## tungsten ruthenium iridium oxide WRuIr2O8 (Pmmm)
DFT (PBE) results
unit cell volume (Z = 1): 133.0 Å³

## FeSn(BO3)2 (R-3)
r²SCAN+U results
unit cell volume (hexagonal axes): 296.1 Å³
number of formula units Z: 3
volume per atom: 9.870 Å³

## Li4ICl3 (Pm-3m)
r2SCAN meta-GGA results
unit cell volume: 157.9 Å³
number of formula units Z: 1

## cubic perovskite KMnF3 (Pm-3m)
rVV10 results
unit cell volume (Z = 1): 74.35 Å³

## Cu2LaYS4 (I-4m2)
PET-MAD-S 1.6 (machine-learned potential) results
unit cell volume: 329.3 Å³
number of formula units Z: 2
volume per atom: 20.58 Å³

## rubidium silver gold telluride Rb2AgAuTe2 (P-6m2)
mBEEF results
unit cell volume: 208.0 Å³
number of formula units Z: 1
volume per atom: 34.67 Å³

## Rb2Li2SiO4 (P-1)
r2SCAN meta-GGA results
unit cell volume (18 atoms): 255.6 Å³

## TaAlN2 (P-3m1)
MACE-MPA-0 (machine-learned potential) results
unit cell volume: 39.12 Å³
number of formula units Z: 1
volume per atom: 9.780 Å³

## Nb-V-Cr compound Nb3V2Cr (Cmmm)
DFT (PBEsol) results
unit cell volume (Z = 2): 179.6 Å³
volume per atom: 14.97 Å³

## Pb5Sb2OTe (P4/mmm)
N12 results
unit cell volume (Z = 1): 267.2 Å³
volume per atom: 29.69 Å³

## LiAgH2O2 (Pma2)
DFT (PBEsol) results
unit cell volume: 110.6 Å³
number of atoms in the cell: 12

## TlSe-type InGaTe2 (I4/mcm)
HSE06 hybrid DFT results
unit cell volume (16 atoms): 491.0 Å³
volume per atom: 30.68 Å³